monoclinic K2CeTbTe4 [P2/m, #10] was studied in r2SCAN+rVV10, where its electron effective mass equals 11.00 m_0.

Ra2LaIrO6 [Fm-3m] was studied in DFT-r2SCAN, where its main component Vzz of the EFG tensor at Ra equals 0.00 ×10²¹ V/m², its main component Vzz of the EFG tensor at La equals 0.00 ×10²¹ V/m², its main component Vzz of the EFG tensor at Ir equals 0.00 ×10²¹ V/m², its main component Vzz of the EFG tensor at O equals 6.25 ×10²¹ V/m², its EFG asymmetry parameter η at the O site equals 0.00 and its magnitude of the O quadrupole coupling constant equals 3.87 MHz.